Simulation summary

crystal  space group  case  method  change in total magnetization of the cell upon insertion of one P atom [μB]
beta-Nb2C  P-31m  interstitial P  DFT (r2SCAN)  0.00